{"formula": "HfNb3C4", "sg": "P-3m1", "xc": "r²SCAN, from the Fermi surface", "mean plasma frequency [eV]": 3.54}
{"formula": "SrPd2Zn2", "sg": "I4/mmm", "xc": "r²SCAN, from the Fermi surface", "mean plasma frequency [eV]": 4.60}